| Formula | Symmetry | System | Method | Remark | Result |
|---|---|---|---|---|---|
| KNiScF$_6$ (potassium nickel scandium fluoride) | Imma, No. 74 | - | r²SCAN+U shifted to the HSE06 gap | - | refractive index at long wavelengths 1.43; electronic permittivity 2.04; refractive index at 589 nm 1.44; birefringence at long wavelengths 0.025; birefringence at 589 nm 0.027; Abbe number 70 |
| Ca$_3$GaAl intermetallic | Cmcm, No. 63 | - | r2SCAN | - | states at the Fermi level per eV per atom of its element (Ca 3d) 0.32; states at the Fermi level per eV per atom of its element (Ga 4s) 0.040; states at the Fermi level per eV per atom of its element (Ga 4p) 0.37; states at the Fermi level per eV per atom of its element (Al 3p) 0.55 |
| BaCaZn$_3$ intermetallic | Cmcm, No. 63 | - | r2SCAN | - | plasma frequency 3.95 eV; rms Fermi velocity 4.56 ×10⁵ m/s; resistivity times mean free path 16.3 ×10⁻¹⁶ Ω m²; lowest plasma frequency 3.35 eV; highest plasma frequency 4.27 eV; resistivity times mean free path along best axis 13.9 ×10⁻¹⁶ Ω m² |
| SrMnNiGe$_2$ (strontium manganese nickel germanide) | C2, No. 5 | - | r2SCAN | - | density of states within about 0.4 eV of the Fermi level 0.599 states/eV per atom; spin polarisation near the Fermi level -0.83 %; largest spin moment on one atom 3.345 μB |
| In4BiS3 | I4/mmm | at 3 GPa | PBEsol | - | density of states within about 0.2 eV of the Fermi level 0.353 states/eV per atom |
| CrTiTaO$_6$ (chromium titanium tantalum oxide) | P4$_2$nm, No. 102 | - | r²SCAN+U | without LO-TO splitting | highest zone-center phonon frequency 845 cm-1 |
| ScZr$_3$Ir$_4$ intermetallic | Pmmm, No. 47 | - | r2SCAN | - | states at Fermi level with spin-orbit coupling 0.74 per eV per atom; cohesive energy with spin-orbit coupling 6.70 eV/atom |
| MgGeN$_2$(010)/Ta$_3$N$_5$(110) interface | - | - | r²SCAN+rVV10 with HSE06 band edges | - | valence offset (film less substrate) -0.575 eV; conduction offset (film less substrate) 1.36 eV |
| L12 FePd$_3$ | Pm$\bar{3}$m, No. 221 | Cd on the Fe site (Cd$_{Fe}$), 1-in-8 replacement | LDA | doubtful: it includes the strain energy of another functional's geometry | substitution energy -0.99 eV |
| GaSiTe3 | P-31m | - | r²SCAN+rVV10 | - | field gradient Vzz (Te) 30.6 ×10²¹ V/m²; field gradient's asymmetry (Te) 0.25 |
| Ge4 Pb2 Se1 Te5 | C2/m, No. 12 | - | HSE06 | - | calculated band gap 0.56 eV |
| InTe | P63/mmc | (11-22) surface | r²SCAN+rVV10 | - | work function 4.56 eV |
| C$_6$H$_4$N$_2$O$_{10}$Zn | C2/c, No. 15 | - | r²SCAN+rVV10 | - | energy above hull 449 meV/atom; cohesive energy 4.81 eV/atom; density 2.48 g/cm³ |
| Cs$_2$CePmSe$_4$ (cesium cerium promethium selenide) | P2/m, No. 10 | - | HSE06 | 4f levels left out | calculated band gap 2.73 eV |
| LaNi$_2$O$_4$ (lanthanum nickel oxide) | C2/c, No. 15 | - | r²SCAN+U | - | bulk modulus 151 GPa |
| NaAgAl$_2$S$_4$ (sodium silver aluminum sulfide) | I$\bar{4}$2m, No. 121 | - | r²SCAN shifted to the HSE06 gap | - | onset of direct absorption at 1 per μm 3.36 eV; calculated onset above band gap 0.14 eV; onset of direct absorption at 10 per μm 4.51 eV; direct absorption at 589 nm 0.00 per μm; efficiency of an ideal solar cell 0.5 μm thick by direct absorption 1.7 % |
| Ca$_8$Pt$_2$Ag intermetallic | Cm, No. 8 | - | r2SCAN | - | shear modulus 10.2 GPa; Young's modulus 27.4 GPa; Poisson ratio 0.34; density 4.01 g/cm³; hydrostatic bulk modulus 27.7 GPa |
| La2PtAg | P4/mmm | - | r2SCAN | - | field gradient Vzz (La) 0.50 ×10²¹ V/m²; field gradient's asymmetry (La) 0.00; quadrupole coupling size (La) 2.48 MHz; highest NQR line (La) 0.531 MHz; field gradient Vzz (Ag) 2.18 ×10²¹ V/m²; field gradient's asymmetry (Ag) 0.00 |
| RaDyAgTe$_3$ (radium dysprosium silver telluride) | Cmcm, No. 63 | - | r²SCAN+rVV10 | 4f levels left out | energy above hull 0.0 meV/atom; density 7.38 g/cm³; formation energy with spin-orbit coupling -1.444 eV/atom |
| Ca$_2$NiPdSn$_4$ intermetallic | Amm2, No. 38 | - | r2SCAN | - | reflectance (450 nm) 51 %; reflectance (550 nm) 51 %; reflectance (633 nm) 52 %; reflectance (650 nm) 51 % |
| Ti$_4$N$_5$ (titanium nitride) | I4/m, No. 87 | - | r2SCAN | - | interband ε2 (0.5 eV) 23; interband ε2 (0.75 eV) 10; interband ε2 (1 eV) 4.9; interband ε2 (1.25 eV) 3.4; interband ε2 (1.5 eV) 4.2; interband ε2 (2 eV) 11 |
| Sc2GeS | R-3m | - | r2SCAN | - | density 4.15 g/cm³; energy above competing phases 24 meV/atom; cohesive energy 5.24 eV/atom; states at Fermi level 0.20 per eV per atom |
| As1 Nb2 P3 Ta2 | Cm, No. 8 | - | AM05 | doubtful: it includes the strain energy of another functional's geometry | formation energy -0.95 eV/atom |
| TlCeP2S6 | P21/c | - | r2SCAN | - | site moments (Ce) 1.00 μB |